Calculated properties

Q: What does DFT-HSE06 give for TiRuCoGa (F-43m)?
A: The volume of the unit cell is 206.2 Å³ and the number of atoms in the cell is 16.